Simulation summary

Calculations on N on S's site in Ag2CdSiSe3S (Cm) (in the growth that favours it most) with r²SCAN+rVV10 with HSE06 band edges yield a charge-state 0 formation energy (EF at the VB maximum) of 3.17 eV and a charge-state -1 formation energy (EF at the VB maximum) of 3.28 eV.

Calculations on magnesium-site lithium (Li_Mg) in SrMg2S3 (P-3m1) (in the growth limit that most favours this defect) with r²SCAN with HSE06 band edges (remark: further charges may be stable) yield a charge-state +1 formation energy (EF at the VB maximum) of 1.10 eV, a charge-state 0 formation energy (EF at the VB maximum) of 1.01 eV and a charge-state -1 formation energy (EF at the VB maximum) of 1.49 eV.

Calculations on a bismuth self-interstitial (Bi_i) in Bi3InO6 (R-3) (in the growth limit that most favours this defect) with r²SCAN with HSE06 band edges (remark: further charges may be stable) yield a charge-state +5 formation energy (EF at the VB maximum) of -4.49 eV and a charge-state +3 formation energy (EF at the VB maximum) of -2.57 eV.

Calculations on an yttrium-on-cadmium antisite (Y_Cd) in CsYCdSe3 (Cmcm) (in the growth limit that most favours this defect) with r²SCAN+rVV10 with HSE06 band edges (remark: further charges may be stable) yield a charge-state +1 formation energy (EF at the VB maximum) of -0.07 eV and a charge-state -1 formation energy (EF at the VB maximum) of 5.47 eV.

With r²SCAN with HSE06 band edges, we obtain for lead-site bismuth (Bi_Pb) in PZT 80/20 (Pb5Zr4TiO15) (Cm) (Wyck. 2a, frac. coords. -0.0 0 0.41, most defect-favoring growth limit) a charge-state +1 formation energy (EF at the VB maximum) of -2.15 eV, a charge-state -1 formation energy (EF at the VB maximum) of 4.99 eV, a charge-state -2 formation energy (EF at the VB maximum) of 8.60 eV and a charge-state -3 formation energy (EF at the VB maximum) of 11.73 eV.

With r²SCAN+rVV10 with HSE06 band edges, we obtain for Cd on In's site in zinc-blende InAs (F-43m) (in the growth that favours it most) a charge-state 0 formation energy (EF at the VB maximum) of 0.72 eV and a charge-state -1 formation energy (EF at the VB maximum) of 0.74 eV.

Calculations on selenium-site nitrogen (N_Se) in BiRuSe (P2_1/c) (in the growth limit that most favours this defect) with r²SCAN with HSE06 band edges yield a charge-state +3 formation energy (EF at the VB maximum) of 3.26 eV, a charge-state +2 formation energy (EF at the VB maximum) of 3.06 eV, a charge-state +1 formation energy (EF at the VB maximum) of 2.98 eV, a charge-state 0 formation energy (EF at the VB maximum) of 3.56 eV and a charge-state -1 formation energy (EF at the VB maximum) of 4.21 eV.

Calculations on a magnesium vacancy (V_Mg) in MgCd2Te3 (Cc) (in the growth limit that most favours this defect) with r²SCAN+rVV10 with HSE06 band edges (remark: further charges may be stable) yield a charge-state +2 formation energy (EF at the VB maximum) of 1.55 eV, a charge-state 0 formation energy (EF at the VB maximum) of 2.08 eV, a charge-state -1 formation energy (EF at the VB maximum) of 2.39 eV and a charge-state -2 formation energy (EF at the VB maximum) of 3.39 eV.